First-principles data

* CsLaMnO₄ (space group P4/nmm): DFT (r2SCAN) (remark: another spin order may be lower) total spin moment 3.00 μB per formula unit
* V₃Se₄ (space group C2/m): DFT-LDA (remark: not the ground state) total spin moment 1.91 μB per formula unit
* Lu2PbC (space group P63/mmc): DFT (r2SCAN) total spin moment 0.00 μB per formula unit
* Sr₂MoCrO₆ (space group P1̄): DFT (r2SCAN) (remark: another spin order may be lower) total spin moment 2.0 μB per formula unit
* HgV₂P₄O₁₄ (space group P1̄): DFT (r2SCAN) total spin moment 4.00 μB per formula unit
* Hf₆AlP₂ (space group I4/mmm): r2SCAN+rVV10 total spin moment 0.00 μB per formula unit
* Pd15AuSb4 (space group P4/mmm): DFT (r2SCAN) total spin moment 0.00 μB per formula unit
* InSiS₃ (space group I4/m): r2SCAN+rVV10 total spin moment 0.00 μB per formula unit